Computed values

| Compound | Space group | Method | Volume of the conventional unit cell (Z = 2) [Å³] |
|---|---|---|---|
| strontium oxide | P6_3/mmc | DFT-PBEsol | 66.59 |